Calculated properties

[DFT-PBEsol] Al7P4Sb3 (R3m): V/N = 24.0 Å3/atom
[r2SCAN+rVV10] NaSnS₂ (R3̄m, #166): V/N = 21.6 Å3/atom
[DFT-r2SCAN] TaMn₂B₄ (Immm, #71): V/N = 8.8 Å3/atom
[PET-MAD-S 1.6 (machine-learned potential)] Rb2Cd2AsBi (P4mm): V/N = 32.7 Å3/atom
[DFT-r2SCAN] Li2LaYSe4 (P2/m): V/N = 24.7 Å3/atom
[DFT-r2SCAN] Ga₃Sn₄ (C2/m, #12): V/N = 24.1 Å3/atom
[DFT-r2SCAN] Ni₅RhPt₆ (Immm, #71): V/N = 13.4 Å3/atom
[DFT-PBEsol] LaRh₂GeP (I4mm, #107): V/N = 17.1 Å3/atom